First-principles data

IrRh7 (#225) | HISS | minimum optical phonon frequency ω_min at the Γ point (imaginary modes negative) 130.3 cm-1
Cu2AlCrO4 (#164) | r2SCAN+U and HSE06 | largest ωLO among the polar modes 866 cm-1
Y3Mg3Rh2Zn (#189) | r2SCAN | cell volume per atom 21.1 Å³/atom
CaFe4Si6 (I-42m) | r2SCAN | hull distance 164 meV/atom | cohesive energy 4.61 eV/atom | ρ 4.68 g/cc